compound & symmetry & case & method & remark & result \\
\hline
MgPd5Al2 & Pbam & - & r2SCAN & - & unscreened Drude plasma energy 3.80 eV; minimum Drude plasma frequency over polarization directions 3.35 eV; lowest plasmon energy 15.18 eV; localised surface plasmon Q factor (−ε1/ε2) for 633 nm light 0.58; solar absorptance αs (opaque) 34 %; visible transmittance T_vis at a film thickness of 10 nm 27 % \\
Ca6Au5Sb & Immm & - & r2SCAN & - & imaginary dielectric function ε2 (interband only) at 3 eV 7.6; imaginary dielectric function ε2 (interband only) at 5 eV 5.1 \\
InGaN2 & I-42d & at 600 K & r2SCAN & - & wavenumber below which vibrational modes carry 50% of the heat current 83 1/cm; wavenumber below which vibrational modes carry 90% of the heat current 196 1/cm \\
rhombohedral LaGaO3 & - & - & PBEsol & doubtful & hole effective mass mh* harmonically averaged over directions 1.286 m0 \\
RbBiF6 & R-3 & - & r2SCAN & - & static dielectric constant κ 5 \\
cubic Laves phase NpRu2 & - & - & r2SCAN & - & electronic DOS at the Fermi energy 0.96 per eV per atom \\
Bi2Ga4S9 & P21/m & - & HSE06+D3 & - & theoretical lowest direct bandgap 2.23 eV; theoretical band-gap energy (incl. SOC) 2.00 eV; volumetric mass density 5.46 g/cm³; E_hull (compound itself excluded from the hull) 56 meV per atom \\
ThNI & P4/nmm & point defect N_I & r²SCAN+rVV10 with HSE06 band edges & - & full width at half maximum of the emission band at 300 K for hole capture at charge -2 0.52 eV \\
Ti3Bi & P21/m & - & r2SCAN & - & Ti 3d partial density of states at the Fermi level per eV per Ti atom 1.21; Bi 6s partial density of states at the Fermi level per eV per Bi atom 0.013; Bi 6p partial density of states at the Fermi level per eV per Bi atom 0.11 \\
C11H15BF2 & P-1 & - & r²SCAN+rVV10 & - & ΔEf -0.4 eV/atom \\
FeTa2O6 & Pbcn & - & r²SCAN+U & - & ΔEf -2.9 eV/atom \\
LiEuTiO4 & Pbcm & - & r2SCAN & - & formation energy relative to the convex hull 50 meV per atom; cohesive energy of the solid 5.90 eV/atom; volumetric mass density 5.50 g/cm³ \\
KBS2 & R-3c & electron carriers & HSE06 + spin-orbit coupling & - & maximum power factor per unit relaxation time (PF/τ) at 300 K 15 ×10¹⁰ W/(m K² s); maximum power factor per unit relaxation time (PF/τ) at 600 K 18 ×10¹⁰ W/(m K² s); maximum power factor per unit relaxation time (PF/τ) at 900 K 18 ×10¹⁰ W/(m K² s) \\
Hf4Pd2In5 & P2/m & - & r2SCAN & - & plasma frequency ωp 3.04 eV; r.m.s. Fermi speed 3.81 ×10⁵ m/s; product of electrical resistivity ρ and carrier mean free path λ 23.0 ×10⁻¹⁶ Ω m²; lowest plasma frequency ωp 2.37 eV; maximum plasma frequency 3.92 eV; resistivity × MFP along the best axis 15.2 ×10⁻¹⁶ Ω m² \\
Hf3Rh4In & R-3m & point defect V_Hf× (14-fold site), 32 atoms/cell & AM05 & - & electronic DOS in a window of about ±0.4 eV centered on the Fermi energy 0.666 states/eV per atom \\
Zr6NO & P-31c & neutral Zr vacancy, 32-atom cell, from the pure elements & PBEsol & - & formation energy E_f 3.4 eV \\
a-Si40N40O20 (at.%) & - & point defect Cu_i, site-averaged & HSE06 & this method failed its lab check in oxides; a learned potential made the glass & effective Hubbard U in charge state +1 2.85 eV; effective Hubbard U in charge state 0 -0.37 eV \\
ordered Cs2Ge0.5Si0.5S3 & Cm & - & r²SCAN+rVV10 & - & bulk modulus B 19 GPa \\
La4SbTe7 & P-4m2 & - & r²SCAN+rVV10 & - & volume per atom 32 Å³ per atom \\
Cs2Pt3S4 & Fmmm & at 300 K & r²SCAN+rVV10 & - & wavenumber below which vibrational modes carry 50% of the heat current 49 1/cm; wavenumber below which vibrational modes carry 90% of the heat current 144 1/cm \\
Ta2PTe2 & R-3m & - & r²SCAN+rVV10 & - & volume per atom 23 Å³ per atom \\
CaPuO2I & P21/m & - & r²SCAN+U & - & ΔEf -3.0 eV/atom \\
Sr3C & Cmme & - & HSE06 & - & theoretical bandgap energy 0.0 eV \\
TaNbO5 & Pm & +1.6% biaxial strain in the (001) plane & TPSS & - & theoretical lowest direct bandgap 2.265 eV \\
CuAlGeS4 & I-4 & - & r2SCAN & - & average self-force constant of Cu 63 N/m; average self-force constant of Al 203 N/m; average self-force constant of Ge 248 N/m; average self-force constant of S 160 N/m \\
MgNi4O8 & R-3m & - & r²SCAN+U & - & in-plane (ab) hole effective mass 1.8 m0; mh* (∥ c) 8.3 m0 \\
CeNi5Sn & P63/mmc & - & HSE06 & - & theoretical bandgap energy 0.0 eV \\
MnTaTe2 & Cmce & - & r²SCAN+rVV10 & - & ΔEf -0.3 eV/atom \\
La3IrIn & P21/m & - & r2SCAN & - & bulk modulus B 42 GPa \\
Hf4Ru3Rh & Pmmm & - & r2SCAN & - & ΔEf -0.9 eV/atom \\
Tutton salt Cs2Mn(SO4)2·6H2O & - & - & r²SCAN+U & - & ⟨μ_spin(Mn)⟩ including induced moments 5 Bohr magnetons \\
Na2PdO2 & Immm & - & HSE06+D3 & - & volume per atom 13 Å³ per atom \\